First-principles data

Calculations on C8H8Cu2Mo4N4O13 [#2] with r2SCAN+SOC yield a r2SCAN-calculated gap including spin-orbit effects of 0.91 eV.
With r2SCAN+SOC, we obtain for FN3Sr [#11] a r2SCAN-calculated gap including spin-orbit effects of 4.83 eV.
With r2SCAN+SOC, we obtain for C6H3N5 [P21/c] a r2SCAN-calculated gap including spin-orbit effects of 3.11 eV.
Calculations on AgNa2PaTe4 [#10] with r2SCAN+SOC yield a r2SCAN-calculated gap including spin-orbit effects of 0.13 eV.